Q: What does r2SCAN with HSE06 band edges give for a N-for-O substitution in rhombohedral Ca1 O12 S3 Zr1 (R3c, no. 161) (site 18b at 0.19 0.45 0.32)?
A: The ZPL (e⁻ capture at q = 0) is 3.46 eV, the lattice reorganization energy λ (e⁻ capture, initial q = 0) is 1.58 eV, the average vibrational quantum for electron capture by a centre of charge 0 is 82 meV, the lower bound on the HR factor for electron capture at charge 0 is 19.3, the classical barrier for nonradiative electron capture in the 0 charge state is 0.56 eV and the emission peak energy for radiative electron capture in charge state 0 is 1.88 eV.

Q: What does r2SCAN+rVV10 with HSE06 band edges give for I4/mcm Hf2Si(101) on P63/mmc MoS2(0001) (remark: this method failed a lab check: a barrier's change between two metals on one substrate)?
A: The n-type Schottky barrier height is 0.55 eV and the p-type Schottky barrier height is 0.90 eV.

Task: estimate the r2SCAN+rVV10 result for orthorhombic Ag1 Ba1 La1 Se3 (Cmcm, no. 63).
Answer: G-modulus 19.9 GPa, elastic modulus 52.2 GPa, transverse contraction ratio 0.31, density 6.01 g/cm3, K 45.0 GPa and universal anisotropy index A^U 2.4

Task: estimate the DFT (r2SCAN) result for monoclinic Mg2 Pd4 Sr3 (C2/m, no. 12).
Answer: width of the hyperbolic frequency range 0.00 eV and interband ε_2 averaged over 800–2500 nm 27

Task: estimate the r2SCAN+rVV10 result for SiO2(001) [I-42d] on a PbSe(100) [Fm-3m] substrate.
Answer: smallest cross-interface atomic separation 2.25 Å

Q: What does DFT (r2SCAN) give for tetragonal Co1 Ta2 (I4/mcm, no. 140)?
A: The density is 15.23 g/cm3, the energy above the convex hull of competing phases is -39 meV atom⁻¹, the cohesive energy per atom is 7.06 eV atom⁻¹ and the electronic density of states at the Fermi level N(E_F) is 0.80 per eV per atom.

Q: What does DFT (r2SCAN) give for a dilute Cu solute in PaBN (Cmcm)?
A: The dissolution energy of copper is 1.70 eV, the enthalpy of solution of Cu at saturation is 1.70 eV, the ΔV_rel(Cu) is 8.7 Å^3 and the heat of solution at saturation minus that from the element is 0.00 eV.

Q: What does r2SCAN+rVV10 give for Mg2HgZn2Te5 (Imm2)?
A: The hole eff. mass (directional harmonic avg.) is 0.384 m0.